Calculations on La2FeNiO6 (space group No. 148) with r²SCAN (remark: doubtful) yield a unit cell volume (hexagonal axes, 30 atoms) of 349.8 Å³. Calculations on Li2SrSe2 (space group P-3m1) with PET-OMat-S (machine-learned potential) yield a volume of the unit cell (5 atoms) of 117.2 Å³. Calculations on ScC2 (space group No. 191) with PBE yield a cell volume V (Z = 1) of 25.50 Å³. With HSEsol, we obtain for HfZrAu2Al2 (space group No. 38) a cell volume (12 atoms) of 216.7 Å³.